| Formula | Space group | System | Theory | Remark | Result |
|---|---|---|---|---|---|
| Rb3ThU2O9 | P3m1 | - | r2SCAN+U | - | energy above hull (E_hull) 48 meV atom⁻¹; calculated density 7.25 g cm⁻³ |
| CdInAsS | R3m | - | vdW-DF-cx | - | formation energy -0.38 eV/atom |
| Mg12Ni69Si19 glass | - | - | r²SCAN | a learned potential made the glass | mass density (ρ) 6.971 g cm⁻³; average atomic coordination 12.07; average bond length 2.531 Å; energy of formation from the elements -0.267 eV/atom |
| Ni2CoSe6 | C2/m | - | r2SCAN+rVV10 | - | n(Ni 3d) per atom summed over filled states 8.6; barycentre of the filled part of the Ni 3d band referenced to the Fermi energy -2.78 eV; n(Co 3d) per atom summed over filled states 7.7; barycentre of the filled part of the Co 3d band referenced to the Fermi energy -1.73 eV; n(Se 4p) per atom summed over filled states 4.3; barycentre of the filled part of the Se 4p band referenced to the Fermi energy -3.54 eV |
| zinc-blende InSb | F-43m | In on Sb's site, in the growth that favours it most | r2SCAN+rVV10 with HSE06 band edges | further charges may be stable | ΔHf (EF = E_VBM + Eg/2) 1.31 eV |
| LiVCoAl | F-43m | +2.4% biaxial strain parallel to (001) | PET-OMat-S (machine-learned potential) | - | lowest ω_opt(Γ) (< 0 if imaginary) 209.9 cm-1 |
| V2Fe3Ge2 | R3m | (10-11) face, top layer Ge, then Fe, V, Fe, Ge and Fe, from the bulk band edges | r²SCAN | - | E_vac − E_VBM 4.71 eV |
| I-42d AgAlS2(103) on I-42d AgInS2(103) | - | - | r2SCAN+rVV10 with dielectric-dependent hybrid r2SCAN band edges | not checked against measurements | Ev(AgAlS2) - Ev(AgInS2) -0.55 eV; Ec(AgAlS2) - Ec(AgInS2) 1.50 eV |